Task: estimate the r²SCAN result for Ta₂O₅ (space group Pmmn, orthorhombic) (calculated at 600 K).
Answer: percentage ratio of third-order to harmonic forces under classical thermal sampling 20, 100 × τ_4ph⁻¹/τ_total⁻¹ for heat-carrying modes 17 and coherences' conductivity κ_C as a percentage of total lattice thermal conductivity 14

Task: estimate the r²SCAN result for Sr₆CaHf(BO₃)₆ (space group R3̄, rhombohedral) (calculated at 300 K).
Answer: percentage ratio of third-order to harmonic forces under classical thermal sampling 14, 100 × τ_4ph⁻¹/τ_total⁻¹ for heat-carrying modes 13 and coherences' conductivity κ_C as a percentage of total lattice thermal conductivity 32

Q: What does r2SCAN+U give for mcconnellite (CuCrO₂) (calculated at 300 K)?
A: The percentage ratio of third-order to harmonic forces under classical thermal sampling is 16, the 100 × τ_4ph⁻¹/τ_total⁻¹ for heat-carrying modes is 18 and the coherences' conductivity κ_C as a percentage of total lattice thermal conductivity is 0.00.

Task: estimate the r2SCAN+rVV10 result for Ba₂BiInS₅ (space group Cmc2₁, orthorhombic) (calculated at 300 K).
Answer: percentage ratio of third-order to harmonic forces under classical thermal sampling 21, 100 × τ_4ph⁻¹/τ_total⁻¹ for heat-carrying modes 8 and coherences' conductivity κ_C as a percentage of total lattice thermal conductivity 9

Task: estimate the r2SCAN+U result for Ni₅(SeO₃)₄Br₂ (space group P1̄, triclinic) (calculated at 600 K).
Answer: percentage ratio of third-order to harmonic forces under classical thermal sampling 21, 100 × τ_4ph⁻¹/τ_total⁻¹ for heat-carrying modes 21 and coherences' conductivity κ_C as a percentage of total lattice thermal conductivity 33

Task: estimate the r²SCAN result for CoRu3 (space group P-6m2) (at 600 K).
Answer: percentage ratio of third-order to harmonic forces under classical thermal sampling 20, 100 × τ_4ph⁻¹/τ_total⁻¹ for heat-carrying modes 24 and coherences' conductivity κ_C as a percentage of total lattice thermal conductivity 3

Q: What does r2SCAN+rVV10 give for SrLaAgSe₃ (space group Pnma, orthorhombic) (calculated at 300 K)?
A: The percentage ratio of third-order to harmonic forces under classical thermal sampling is 22, the 100 × τ_4ph⁻¹/τ_total⁻¹ for heat-carrying modes is 7 and the coherences' conductivity κ_C as a percentage of total lattice thermal conductivity is 12.